Calculated properties

Crystal	Space group	Case	Method	Remark	Result	measured
trigonal RbLiSbCl6	P312	-	r2SCAN+rVV10	-	volume 29.8 Å³/atom	-
BaTaO2N	P4mm	-	r²SCAN	-	formation energy -2.61 eV/atom	-
Ca4Ni3C5	C2/m	dilute Cu solute	r²SCAN	it replaces Ni; with a chemical potential of -0.28 eV for the replaced atom	heat of solution from its element 0.20 eV	-
CsBiGeI6	P312	-	r2SCAN+rVV10	-	electron density of states mass 1.6 m_e; effective density of conduction states at 300 K 5.1e+19 per cm³; distance to the next conduction band 0.08 eV; hole mass 18 m_e; hole density of states mass 19 m_e; effective density of valence states at 300 K 2.1e+21 per cm³	-
trigonal GaSnTaO6	P-31c	-	r²SCAN	-	electron density of states mass 1.3 m_e; effective density of conduction states at 300 K 3.6e+19 per cm³; distance to the next conduction band 0.82 eV; hole mass 3.2 m_e; hole density of states mass 7.4 m_e; effective density of valence states at 300 K 5e+20 per cm³	-
orthorhombic CsTlPdCl4	Pmmm	-	r2SCAN+rVV10	-	mean Bader basin volume (Cs) 36.1 Å³; mean Bader basin volume (Tl) 30.8 Å³; mean Bader basin volume (Pd) 22.1 Å³; mean Bader basin volume (Cl) 30.1 Å³	-
monoclinic BaTiO3	P21/m	-	r2SCAN+SOC	-	valence spin splitting 0.00 meV; valence spin splitting coefficient α 0.00 eV Å; conduction spin splitting 0.00 meV; conduction spin splitting coefficient α 0.00 eV Å	-
tetragonal Zr(IO3)4	P4/n	-	r2SCAN+rVV10	-	mean Bader basin volume (Zr) 9.7 Å³; mean Bader basin volume (I) 16.2 Å³; mean Bader basin volume (O) 14.6 Å³	-
alpha-quartz SiO2	-	Zr dopant on a Si site neighboring a B dopant on a Si site	PBE0	the host may rearrange around B_Si–Zr_Si(+1)	transition level above valence band (+1/0) 0.74 eV	-
NaLi2PuCl8	P-1	-	r2SCAN+U	-	energy above hull 100 meV/atom; density 2.90 g/cm³	-
tetragonal La2Ir4InSb3	P-4m2	-	r²SCAN	-	resistivity times mean free path along worst axis 28.8 ×10⁻¹⁶ Ω m²	-
monoclinic Pu2Mo3Si4	P21/c	-	r²SCAN	-	volume 16.9 Å³/atom	-
Zr3O3N2	Cm	electrons	HSE06+SOC	-	highest power factor over relaxation time (300 K) 9.9 ×10¹⁰ W/(m K² s); highest power factor over relaxation time (600 K) 21 ×10¹⁰ W/(m K² s); highest power factor over relaxation time (900 K) 29 ×10¹⁰ W/(m K² s)	-
BaNpTiO6	P-31c	-	r2SCAN+U	-	nearest neighbours (Ti–O) 1.97 Å; nearest neighbours (Np–O) 2.06 Å; nearest neighbours (Ba–O) 2.71 Å	-
monoclinic Y4Au2In5	P2/m	-	r²SCAN	-	plasma frequency 4.04 eV; rms Fermi velocity 5.37 ×10⁵ m/s; resistivity times mean free path 16.9 ×10⁻¹⁶ Ω m²; lowest plasma frequency 3.15 eV; highest plasma frequency 5.20 eV; resistivity times mean free path along best axis 10.3 ×10⁻¹⁶ Ω m²	-
ZrTiNb4	P2/m	-	r²SCAN	-	formation energy 0.07 eV/atom	-
monoclinic Zr6ScGa2C3	C2/m	-	MACE-MPA-0 (machine-learned potential)	-	bulk modulus 80 GPa	-
AlSe	R3m	-	r²SCAN	-	density 3.38 g/cm³; energy above competing phases 2 meV/atom; cohesive energy 3.90 eV/atom	-
rhombohedral Cu3NbTeSe3	R3m	at 600 K	r²SCAN	-	lattice thermal conductivity (a) 2.1 W/(m K); lattice thermal conductivity (b) 2.1 W/(m K); lattice thermal conductivity (c) 2.3 W/(m K)	-
Bi2Y2Te3S3	Pm	-	r2SCAN+D3(BJ)	-	hole mass (harmonic mean over directions) 0.540 m_e	-
tetragonal BaSr2Zn6Al3	P4/mmm	-	r²SCAN	-	formation energy -0.19 eV/atom	-
6-MnP4	P-1	-	HSE06	-	computed least direct gap 1.71 eV; computed band gap with spin-orbit coupling 1.63 eV	band gap 0.54 eV (triclinic 6-layer (6L), single crystal, 300 to 420 K, thermal gap, twice the resistivity activation energy, resistivity vs temperature)
rhombohedral Ag6RuF12	R-3	-	r2SCAN shifted to the HSE06 gap	-	refractive index at 589 nm (across c) 1.18; refractive index at 589 nm (along c) 1.47	-
orthorhombic MgRuB	Cmcm	-	r²SCAN	-	unscreened plasma energy of free electrons 4.75 eV; least unscreened plasma energy over polarisations 4.41 eV; lowest plasmon 13.62 eV; sunlight absorbed by an opaque piece 55 %; daylight through a 10 nm film 42 %; width of hyperbolic range 0.00 eV	-